| crystal | space group | theory | result |
|---|---|---|---|
| CrNaO$_{8}$S$_{2}$ | C2/m, #12 | r2SCAN+U | energy above the convex hull 0.0 meV/atom; volumetric mass density 3.07 g/cm^3 |
| Au$_{2}$MgS$_{2}$ | P3$_{1}$21, #152 | r2SCAN+rVV10 | volumetric mass density 7.33 g/cm^3; formation energy with respect to competing phases 70 meV/atom; cohesive energy 3.76 eV atom⁻¹ |